Calculated properties

r2SCAN meta-GGA predicts that Ta3AsP6O24 (R3, rhombohedral) has a n (E ⊥ c) of 1.810 and a refractive index for light polarized along the c axis of 1.783.